Calculated properties

When ZrNbSn in I4/mmm is calculated with r2SCAN+D3(BJ)-ATM, the volume of the unit cell is 252.2 Å³ and the number of formula units Z is 4.
When BC5Ga6Nb12 in P-31m, trigonal is calculated with SevenNet-l3i5 (machine-learned potential), the volume of the unit cell is 356.6 Å³, the number of formula units Z is 1 and the volume per atom is 14.86 Å³.
We ran PET-OMat-S (machine-learned potential) on Li2Ga2Te3Se in Fmm2 and found that its volume of the unit cell is 914.5 Å³, its number of formula units Z is 4 and its volume per atom is 28.58 Å³.
We ran r2SCAN+rVV10 on CuZn2AlTe4 in I-42m and found that its volume of the unit cell is 441.9 Å³ and its number of formula units Z is 2.